First-principles data

ClPSi (P1, triclinic); PET-MAD-S 1.6+D3(BJ) (machine-learned potential); cell volume V 155.9 Å³; number of formula units Z 2
brownmillerite In2O5Sr2; DFT (PBEsol); cell volume V 558.0 Å³; number of atoms in the cell 36
Mg2Pb2SSe2Te (P-1, triclinic); hybrid DFT (HSE06); cell volume V 408.5 Å³; number of formula units Z 2; volume per atom 25.53 Å³
Ir2NiSi3Ti3 (P-62m, hexagonal); MACE-MPA-0 (machine-learned potential); cell volume V 125.9 Å³; number of atoms in the cell 9
LuPt2Cu3 (P6/mmm); r²SCAN+rVV10; cell volume V (6 atoms) 92.40 Å³
BaMgSi (P4/nmm, tetragonal); DFT (r2SCAN); cell volume V 170.2 Å³; number of formula units Z 2
Br3RbV (P6_3/mmc, hexagonal); DFT (r2SCAN); cell volume V 304.5 Å³; number of atoms in the cell 10
CdCsNaS2 (I-4m2, tetragonal); PBEsol0; cell volume V 269.6 Å³; number of atoms in the cell 10; volume per atom 26.96 Å³